HfRhPdSn in F-43m was studied in r2SCAN, where its volume of the conventional unit cell (16 atoms) equals 275.7 Å³.